First-principles data

Task: estimate the r2SCAN+rVV10 with HSE06 band edges result for a v_O center in C9H8O4S in P-1 (site 2i at 0.24 0.61 0.89, in equilibrium with the phases into which the crystal would decompose).
Answer: defect formation enthalpy with the Fermi energy at midgap 0.91 eV

Q: What does r2SCAN with spin–orbit coupling give for C10H8N4O3S in P21?
A: The r2SCAN+SOC band gap is 3.48 eV.

Task: estimate the r²SCAN result for Ba2V2O7 (barium pyrovanadate) in P-1.
Answer: effective mass of holes at 39° to the ac-plane normal 2.6 m_e, hole effective mass at 19° from the normal to the bc plane 9.1 m_e and hole effective mass m_h* at 44° from [001] 28 m_e

Task: estimate the r²SCAN result for CrNi14Rh in Amm2.
Answer: magnetization 0.87 T and spin polarization of the density of states at the Fermi level -55 %

Task: estimate the r²SCAN result for PuLi5Se4 in Immm.
Answer: plutonium 6d occupation number per atom 2.2, plutonium 5f occupation number per atom 5.3, occupied Pu 5f band center relative to the valence band maximum -0.50 eV, selenium 4p occupation number per atom 5.0 and occupied Se 4p band center relative to the valence band maximum -2.46 eV

Task: estimate the r²SCAN result for CuMg2As2O8 in P-1.
Answer: Cu-projected ⟨ω_ph⟩ 208 cm⁻¹, Mg-projected ⟨ω_ph⟩ 321 cm⁻¹, As-projected ⟨ω_ph⟩ 332 cm⁻¹ and O-projected ⟨ω_ph⟩ 482 cm⁻¹

Task: estimate the PBEsol with spin–orbit coupling result for Hf in P63/mmc.
Answer: plasma energy ħω_p along a 4.5 eV and plasma frequency ω_p along c 4.3 eV

Q: What does rev-vdW-DF2 give for In7GaSe4S4 in P3m1?
A: The electron effective mass is 0.11 m_e.

Task: estimate the HSE06 result for a neutral v_Au center (site 1 of 2) in CuAu3Ba2 in Fmmm (36-atom cell).
Answer: DOS near E_F (about ±0.4 eV) 0.340 states/eV per atom

Task: estimate the r2SCAN+rVV10 shifted to the HSE06 gap result for Pu2AcK3S6 in C2/m.
Answer: n(0) 2.10, optical dielectric constant 4.40, refractive index at a wavelength of 589 nm 2.19, static electronic birefringence 0.172, optical anisotropy Δn (589 nm) 0.235 and direct absorption onset at α = 1 μm⁻¹ 2.72 eV

Task: estimate the vdW-DF3-opt1 result for In2RhPt in P4/mmm.
Answer: DOS near E_F (about ±0.2 eV) 0.430 states/eV per atom

Q: What does r²SCAN give for URa2O3N in Immm?
A: The electric field gradient V_zz at Ra is -18.5 ×10²¹ V/m², the η_Q(Ra) is 0.75, the electric field gradient V_zz at N is -1.22 ×10²¹ V/m², the η_Q(N) is 0.75, the abs(C_Q) for N is 0.601 MHz and the highest NQR transition frequency for N is 0.563 MHz.

Task: estimate the r2SCAN+rVV10 result for LaIn2Bi in P4/mmm.
Answer: cell volume per atom 28.1 A^3/atom

Q: What does PET-MAD-S 1.6 (machine-learned potential) give for TiZr2Mg2 in I4/mmm?
A: The K_0 is 62 GPa.

Q: What does r2SCAN with spin–orbit coupling give for Zn2SnGeN4 in I-4?
A: The valence-band spin splitting is 0.00 meV, the k-linear spin-splitting coefficient of the valence band is 0.09 eV Å and the conduction-electron spin splitting is 0.00 meV.

Q: What does r²SCAN give for InRhSc in P-62m?
A: The cell volume per atom is 18.6 A^3/atom.

Q: What does r2SCAN+rVV10 give for In2Ba2Se5 (021) in Pbca (remark: perhaps lowered by a distortion)?
A: The specific surface energy is 0.61 J/m^2.

Q: What does r2SCAN+rVV10 give for SnS2 (tin disulfide) in P63/mmc?
A: The electric field gradient V_zz at Sn is 0.85 ×10²¹ V/m², the η_Q(Sn) is 0.00, the electric field gradient V_zz at S is -4.82 ×10²¹ V/m², the η_Q(S) is 0.00, the abs(C_Q) for S is 8.08 MHz and the highest NQR transition frequency for S is 4.04 MHz.

Task: estimate the r²SCAN result for PbZrO3 (lead zirconate) in Cm.
Answer: electron effective mass perpendicular to the bc plane 0.27 m_e, conduction-band effective mass along b 0.48 m_e and electron effective mass along c 0.49 m_e

Task: estimate the r²SCAN result for CuTh2C2 in I4/mmm.
Answer: 450 nm reflectance 39 %, 550 nm reflectance 40 %, 633 nm reflectance 41 % and 650 nm reflectance 41 %

Task: estimate the r2SCAN+rVV10 result for C5H9Cl2N3 in P21/c.
Answer: n-type DOS effective mass 7.8 m_e, effective conduction band density of states (300 K) 5.4e+20 per cm³, energy separation to the next conduction band 0.00 eV, m_h 6.0 m_e, valence band DOS mass 6.6 m_e and valence-band effective DOS at room temperature 4.3e+20 per cm³

Task: estimate the r2SCAN with HSE06 band edges result for a B_Si center in kyanite (Al2SiO5) in P-1 (site 2i at 0.21 0.7 0.07, in the growth that favours it most) (remark: further charges may be stable).
Answer: defect formation enthalpy with the Fermi energy at midgap 0.50 eV

Task: estimate the r2SCAN with HSE06 band edges result for a W_Re center in ReLi5O6 in C2/m.
Answer: full width at half maximum of the emission band at room temperature for electron capture at charge 0 0.72 eV

Task: estimate the r2SCAN+rVV10 result for V3N in P6322.
Answer: cell volume per atom 11.3 A^3/atom

Q: What does r2SCAN+rVV10 with HSE06 band edges give for a Fm-3m ZrC(100) contact to Fm-3m BaSe(100), fit 2 (remark: this method failed a lab check: a barrier's change between two metals on one substrate)?
A: The n-type Schottky barrier is 1.37 eV and the p-type Schottky barrier is 1.30 eV.

Q: What does r²SCAN give for ZnAuCu14 in Amm2?
A: The intraband plasma frequency is 6.87 eV, the v_F,rms is 8.79 ×10⁵ m/s, the ρ_0λ product is 9.72 ×10⁻¹⁶ Ω m², the lowest plasma frequency ω_p is 6.41 eV, the largest principal plasma frequency is 7.32 eV and the ρλ product along the best axis is 8.79 ×10⁻¹⁶ Ω m².

Q: What does r²SCAN give for Ni4SrSi4 in P42/nmc?
A: The interband part of Im ε(ω) at a photon energy of 0.5 eV is 49, the interband part of Im ε(ω) at a photon energy of 0.75 eV is 31, the interband part of Im ε(ω) at a photon energy of 1 eV is 30, the interband part of Im ε(ω) at a photon energy of 1.25 eV is 22, the interband part of Im ε(ω) at a photon energy of 1.5 eV is 21 and the interband part of Im ε(ω) at a photon energy of 2 eV is 22.

Q: What does r²SCAN give for Y4Cu2S in C2/m?
A: The average net Bader charge per Y atom is 1.36 e, the average net Bader charge per Cu atom is -1.82 e and the average net Bader charge per S atom is -1.79 e.

Task: estimate the r²SCAN result for Bi4Si3O12 in I-43d.
Answer: Fröhlich electron–LO-phonon coupling constant α for the conduction band 4.49, binding energy of the large electron polaron 271.1 meV, Fröhlich α_h 3.95, E_b of the large hole polaron 236.3 meV, effective mass of the large hole polaron 4.062 m_e and high-frequency dielectric constant ε_∞ used in the polaron model 3.93

Task: estimate the r2SCAN with spin–orbit coupling result for Zn2TeSe in I-42d.
Answer: S_a (undoped, 900 K) -616 uV/K and undoped thermopower at 900 K with ∇T along c -603 uV/K

Q: What does r2SCAN+rVV10 give for BiSnBa in Cmcm?
A: The 450 nm reflectance is 56 %, the 550 nm reflectance is 57 %, the 633 nm reflectance is 56 % and the 650 nm reflectance is 56 %.

Q: What does r²SCAN give for Ca3PdGa3Sn2 in P-62m?
A: The electric field gradient V_zz at Ca is -0.89 ×10²¹ V/m², the η_Q(Ca) is 0.01, the abs(C_Q) for Ca is 0.881 MHz, the highest NQR transition frequency for Ca is 0.189 MHz, the electric field gradient V_zz at Pd is -2.16 ×10²¹ V/m² and the η_Q(Pd) is 0.00.